{"compound": "LuSbO4", "space_group": "C2/c", "method": "SevenNet-l3i5 (machine-learned potential)", "unit cell volume (24 atoms) [Å³]": 291.7, "volume per atom [Å³]": 12.16}
{"compound": "Ti3ZnN", "space_group": "Cmcm", "method": "r²SCAN", "volume of the conventional unit cell (20 atoms) [Å³]": 270.2, "volume per atom [Å³]": 13.51}
{"compound": "La2Ni2Si", "space_group": "Immm", "method": "r²SCAN", "conventional cell volume [Å³]": 200.0, "number of formula units Z": 2, "volume per atom [Å³]": 20.00}
{"compound": "In2HfGeTe6", "space_group": "P-3", "method": "r2SCAN+rVV10", "unit cell volume [Å³]": 1939, "number of formula units Z": 6}
{"compound": "HfTe4", "space_group": "P21/m", "method": "optB86b-vdW", "unit cell volume (Z = 2) [Å³]": 326.2}
{"compound": "Ga2SbBi", "space_group": "P-4m2", "method": "r²SCAN", "volume of the conventional unit cell (4 atoms) [Å³]": 121.5, "volume per atom [Å³]": 30.39}
{"compound": "CsLiGeF6", "space_group": "P312", "method": "PBEsol", "unit-cell volume (Z = 1) [Å³]": 150.2}
{"compound": "YHf2Rh3", "space_group": "P4/mmm", "method": "HSEsol", "unit cell volume [Å³]": 107.1, "number of atoms in the cell": 6}
{"compound": "B2 VRu", "space_group": "Pm-3m", "method": "HISS", "unit-cell volume (Z = 1) [Å³]": 25.89, "volume per atom [Å³]": 12.95}
{"compound": "Zr2Co3Ge", "space_group": "P63/mmc", "method": "r²SCAN", "unit-cell volume (Z = 2) [Å³]": 169.2, "volume per atom [Å³]": 14.10}
{"compound": "Sr2AlNbO6", "space_group": "P4/mmm", "method": "r²SCAN", "unit cell volume [Å³]": 120.5, "number of formula units Z": 1, "volume per atom [Å³]": 12.05}
{"compound": "FePt3Cu2", "space_group": "Cmmm", "method": "r²SCAN", "cell volume V (Z = 4) [Å³]": 327.1, "volume per atom [Å³]": 13.63}
{"compound": "Cd5SSe4", "space_group": "I-4m2", "method": "LDA", "unit cell volume [Å³]": 537.8, "number of formula units Z": 2, "volume per atom [Å³]": 26.89}
{"compound": "Ru7C", "space_group": "P-3m1", "method": "r²SCAN", "volume of the conventional unit cell (80 atoms) [Å³]": 1003, "volume per atom [Å³]": 12.54}
{"compound": "LiAlCl4", "space_group": "P-42c", "method": "r²SCAN", "cell volume V (Z = 2) [Å³]": 317.8, "volume per atom [Å³]": 26.48}
{"compound": "V2AlN", "space_group": "P63/mmc", "method": "r2SCAN+rVV10", "cell volume (8 atoms) [Å³]": 91.25}
{"compound": "3R-NbSe2", "method": "GFN1-xTB (tight binding)", "remark": "doubtful: it relaxed to a cell whose proportions differ from the given one's by over 8%", "volume of the unit cell (hexagonal axes) [Å³]": 158.5, "number of atoms in the cell": 9}
{"compound": "TlCoNpS3", "space_group": "Cmcm", "method": "r²SCAN", "unit cell volume (Z = 4) [Å³]": 575.5}
{"compound": "NdBi", "space_group": "Fm-3m", "method": "r2SCAN+rVV10", "unit cell volume (8 atoms) [Å³]": 270.9}
{"compound": "CeMgRu", "space_group": "C2/m", "method": "r²SCAN", "unit cell volume [Å³]": 269.6, "number of formula units Z": 4}
{"compound": "Mg2PbS3", "space_group": "P-3m1", "method": "PBEsol", "unit cell volume (Z = 1) [Å³]": 120.4}
{"compound": "La6N4TeS", "space_group": "C2/m", "method": "HSE06", "cell volume [Å³]": 518.9, "number of atoms in the cell": 24}
{"compound": "Zn4S3O", "space_group": "P3m1", "method": "PBEsol", "cell volume (8 atoms) [Å³]": 137.9}
{"compound": "Ag2SeS", "space_group": "Cm", "method": "r²SCAN", "unit cell volume [Å³]": 165.8, "number of formula units Z": 2}